First-principles data

formula & space group & system & functional & remark & result \\
\hline
TiRhCoNi & Pmmm & - & PBEsol+DMFT & - & largest lasting moment of a d shell in the paramagnet 0.611 μB; largest instantaneous moment of a d shell 1.591 μB; mass enhancement of the quasiparticles 1.737 \\
Ga3Al2N5 & I-4m2 & - & r2SCAN & - & lowest optical phonon at the zone centre (negative if imaginary) 141.1 cm⁻¹ \\
carbon ditelluride & No. 136 & - & M06-SX & - & theoretical band gap 1.8 eV \\
Cu$_{12}$Sb$_3$AsS$_{16}$ & No. 38 & - & HSE06 & - & theoretical band gap 0.5 eV \\
TiVO$_4$ (titanium vanadium oxide) & No. 28 & - & HSE06 & - & energy of formation -2.9 eV per atom \\
film of ThSe(100) on CdP$_2$(100) & - & - & r²SCAN+rVV10 with HSE06 band edges & this method failed a lab check: a barrier's change between two metals on one substrate & electron barrier 0.58 eV; hole barrier 1.54 eV \\
Cr-Sn compound CrSn$_4$ & No. 229 & in the CrAl$_4$ lattice & HSE06 & - & net moment 0.5 μB per atom \\
Rh$_2$ZnSi (rhodium zinc silicide) & No. 123 & - & r2SCAN & - & resistivity times mean free path along worst axis 16.6 ×10⁻¹⁶ Ω m² \\
L21 Ni$_2$HfGa & - & - & r2SCAN & - & resistivity rise at 300 K 0.34 % per K; resistivity at 77 K 12 μΩ cm; resistivity of 8nm wire along best of three axes at 300 K 67 μΩ cm; current weighted mean free path at 300 K 2.0 nm; Drude lifetime at 300 K 4.3 fs; electronic thermal conductivity by Wiedemann Franz at 300 K 12 W/(m K) \\
Ca-Ni-Zn compound Ca$_2$Ni$_2$Zn$_{15}$ & No. 166 & - & r2SCAN & - & theoretical band gap 0.0 eV \\
TaNbW$_2$Ru$_4$Co$_8$ & No. 107 & - & r2SCAN & - & density of states within about 0.4 eV of the Fermi level 0.789 states/eV per atom \\
Hf-Ga-Bi compound Hf$_2$GaBi$_3$ & No. 115 & - & r2SCAN & - & mean Bader charge (Hf) 1.39 e; mean Bader charge (Ga) -0.41 e; mean Bader charge (Bi) -0.79 e \\